r²SCAN+U predicts that Li2ScTiO4 (space group Imm2) has a hole mass along the b-axis of 9.6 m0, a m*_h,∥c of 10 m0 and a hole effective mass along the a axis of 44 m0.
r²SCAN predicts that Cs3BaAs2O8 (space group C2/m, no. 12) has an effective mass of holes at 6° to the bc-plane normal of 7.8 m0, a hole mass 6° off the c-axis of 19 m0 and a hole mass along the b-axis of 21 m0.
r²SCAN+rVV10 predicts that C14H14MnN4O4 (space group Iba2) has a m*_h,∥c of 20 m0.
r²SCAN+rVV10 gives HgK2Se2 (space group C2/m, no. 12) a hole mass along the b-axis of 1.1 m0, a hole effective mass at 2° from the a axis of 2.2 m0 and an effective mass of holes at 2° to the ab-plane normal of 3.0 m0.
r²SCAN gives HfCu2Te2Se (space group C2/m, no. 12) a hole mass along the b-axis of 0.11 m0, a hole mass 8° off the c-axis of 0.59 m0 and an effective mass of holes at 8° to the bc-plane normal of 2.1 m0.
r²SCAN+rVV10 gives MgCeBa3S6 (space group R-3c, no. 167) an in-plane (ab) hole effective mass of 2.0 m0 and a m*_h,∥c of 1.8 m0.
r²SCAN+rVV10 gives AcLi2KAs2 (space group P-3m1, no. 164) an in-plane (ab) hole effective mass of 0.45 m0 and a m*_h,∥c of 2.1 m0.
r²SCAN predicts that KAuH2F8 (space group C2/m) has a hole effective mass along the a axis of 2.5 m0 and a hole mass along the b-axis of 3.3 m0.